First-principles data

Task: estimate the PBEsol+DMFT result for Ti2FeN (P63/mmc).
Answer: Sommerfeld coefficient γ 7.152 mJ/(mol K²)

Q: What does PBEsol+DMFT give for CoAl2 (Fm-3m)?
A: The Sommerfeld coefficient γ is 5.610 mJ/(mol K²).